DFT results

Within isotropic Eliashberg theory in r2SCAN, Sr3Mg7Ga4 (space group C2/m) is found to have a superconducting temperature by isotropic Eliashberg theory of 0.2 K. Ag3Ga2Al4 (space group P-3m1) (spin-orbit: if heavy) was studied in isotropic Eliashberg theory in r2SCAN, where its superconducting temperature by isotropic Eliashberg theory equals 0.6 K. Sc4Pd3Cu (space group P4/mmm) was studied in isotropic Eliashberg theory in r2SCAN, where its superconducting temperature by isotropic Eliashberg theory equals 0.1 K.